{"formula": "RbGa3O5", "sg": "R-3c", "xc": "r2SCAN meta-GGA", "formation energy [eV/atom]": -2.00}
{"formula": "AlB3P2As2", "sg": "P3m1", "case": "-2% biaxial strain in the (0001) plane", "xc": "DFT-LDA", "volume [Å³/atom]": 13.7}
{"formula": "MnSnO(PO4)", "sg": "P-1", "xc": "r2SCAN+U", "electron mass (at 11° from b) [m_e]": 0.44, "electron mass (at 22° from [10−1]) [m_e]": 1.5, "electron mass (at 15° from the normal to the bc plane) [m_e]": 4.6}
{"formula": "BaY2PtO5", "sg": "P4/mbm", "case": "at 300 K", "xc": "r2SCAN meta-GGA", "frequency below which heat is carried in 100 nm grains (50%) [cm-1]": 92, "frequency below which heat is carried in 100 nm grains (90%) [cm-1]": 370}